formula  space group  system  functional  remark  result
holmium oxysulfate  C2/c  evaluated at temperature T = 300 K  r2SCAN  -  median speed (heat carriers along the worst direction) 1.6 km/s; median lifetime (heat carriers along the worst direction) 6.4 ps
MgBeGe2As4  I-42m  -  BEEF-vdW  -  lowest optical phonon at the zone centre (negative if imaginary) 82.28 cm⁻¹
Pt4MoV  Pmmm  -  r2SCAN  -  states at the Fermi level 0.50 per eV per atom
AlV2O4  I41/amd  -  r2SCAN  -  nearest neighbours (Al–O) 1.78 Å; nearest neighbours (V–O) 2.05 Å
Pt3Ca2O8 (20-25)  R-3m  terminated by Ca over O  r2SCAN  -  empty surface states below conduction bottom 1.27 eV; tensile surface stress averaged over directions 0.6 N/m
Al8YSr3  P3m1  -  HSE06  -  theoretical band gap 0.00 eV
CuHo3SiSe7  P63  -  HSE06  4f levels left out  theoretical band gap 2.51 eV
H3O5LiS  Pna21  -  HSE06  -  theoretical least direct gap 7.69 eV; theoretical band gap with spin-orbit coupling 7.69 eV
SnMg2Se4  Pnma  -  r²SCAN+rVV10  -  shear modulus 23.9 GPa; Young's modulus 61.5 GPa; Poisson ratio 0.29; density 4.59 g/cm³; hydrostatic bulk modulus 47.5 GPa; universal anisotropy index 0.36
SnNiCa  P21/c  -  r2SCAN  -  energy of formation -0.48 eV/atom
AuPaGe  Pnma  -  r2SCAN  -  density 13.26 g/cm³; cohesive energy 5.01 eV/atom; states at Fermi level 0.882 per eV per atom
CoScH3 (100)  Cmcm  slab thickness = 5.2 Å  LDA  doubtful  surface energy 2.18 J/m2
CaRhIn6  P4/mmm  -  r2SCAN  -  reflectance (450 nm) 63 %; reflectance (550 nm) 62 %; reflectance (633 nm) 59 %; reflectance (650 nm) 58 %
Sn3NiLa2  Pmm2  -  r2SCAN  -  density 7.064 g/cm³; mean distance to the nearest neighbour 2.792 Å; lattice constant a 4.482 Å; lattice constant b 4.626 Å; lattice constant c 7.852 Å; mean distance from the Sn site to its 3 nearest neighbours 2.719 Å
FeZn4Se5  R3m  -  r2SCAN  -  field gradient Vzz (Fe) 15.9 ×10²¹ V/m²; field gradient's asymmetry (Fe) 0.03
RuNiBa2Si2  P-4m2  -  r²SCAN+rVV10  -  field gradient's asymmetry (Ni) 0.00